DFT results

Compound  Symmetry  Functional  Exfoliation energy without relaxing the layer [meV/Å²]  Layer spacing in the crystal [Å]  Shortest contact between layers [Å]
C15H10CsNO5  P21  r²SCAN+rVV10  43.3  10.99  2.18